First-principles data

YLuCu₄O₈ (#82); SevenNet-l3i5 (machine-learned potential); unit cell volume: 306.6 Å³; number of formula units Z: 2; volume per atom: 10.95 Å³
TlTaS₃ (#62); BLYP; volume of the conventional unit cell: 545.6 Å³; number of formula units Z: 4
Ni₂PtAl₃ (#65); r²SCAN; cell volume (Z = 2): 179.2 Å³
CuGaTe₂ (#160); GGA-PBEsol; unit cell volume (hexagonal axes, 12 atoms): 323.3 Å³
RaPtF₆ (#148); r²SCAN+rVV10; cell volume (hexagonal axes, 24 atoms): 349.2 Å³
Mn₂Ni₂GeAs (#115); GGA-PBE; volume of the unit cell: 87.78 Å³; number of atoms in the cell: 6
InGa2N3 (Cm); GGA-PBE; unit-cell volume: 315.0 Å³; number of atoms in the cell: 24
NbIn₂ (#123); r²SCAN+D3(BJ); unit-cell volume: 63.75 Å³; number of formula units Z: 1
OsTa₄VO₃ (#38); GGA-PBE; volume of the conventional unit cell (Z = 4): 488.2 Å³
SrCu₂GeSe₄ (#40); r²SCAN+rVV10; unit cell volume: 749.8 Å³; number of formula units Z: 4; volume per atom: 23.43 Å³
Cd₂Co₃O₅ (#119); PET-OMat-S (machine-learned potential); unit cell volume: 280.1 Å³; number of formula units Z: 2
GdFe₂BC (#63); PBE+U; conventional cell volume: 237.2 Å³; number of formula units Z: 4; volume per atom: 11.86 Å³